| formula | case | method | DOS effective mass including valley degeneracy at 300 K [m_0] | effective DOS N_eff (T = 300 K) [×10¹⁹ per cm³] | modeled Seebeck coefficient at a carrier concentration of 1 × 10¹⁸ cm⁻³ and 300 K [μV/K] | PF_max (model, 300 K) [μW/(cm K²)] | high-frequency relative permittivity | εs |
|---|---|---|---|---|---|---|---|---|
| β-NaFeO2-type magnesium silicon nitride | free carriers (electrons) | PBEsol on HSE06 bands | 0.36 | 0.55 | -320 | 8.5 | 3.90 | 8.3 |